DFT results

* Ti3Ni5 (space group Ibam): r2SCAN E above hull 42 meV atom⁻¹, atomisation energy per atom 5.06 eV/atom, total density of states (TDOS) at EF 0.59 per eV per atom, unrenormalized Sommerfeld coefficient γ0 11.12 mJ/(mol K²), mass per unit volume 7.32 g/cm³
* Rb3PdH5 (space group P4/mbm): r2SCAN lattice vibrational entropy at 50 K 57.6 J/(mol K), lattice vibrational entropy at 100 K 117.9 J/(mol K), lattice vibrational entropy at 200 K 194.4 J/(mol K), lattice vibrational entropy at 298 K 248.4 J/(mol K), lattice vibrational entropy at 600 K 365.4 J/(mol K), lattice vibrational entropy at 1000 K 465.3 J/(mol K)